Computed values

[DFT-PBEsol] Cs2TlScCl6 (P4/mmm, #123): conventional cell volume (Z = 1) = 323.9 Å³
[DFT-r2SCAN] TiPd8 (I4/mmm): cell volume V = 266.9 Å³, number of formula units Z = 2
[DFT-r2SCAN] NaMnAs (P4/nmm, #129): unit cell volume (6 atoms) = 122.5 Å³, volume per atom = 20.42 Å³
[DFT-PBEsol] La2TiScO6 (P4/mmm, #123): conventional cell volume = 125.0 Å³, number of atoms in the cell = 10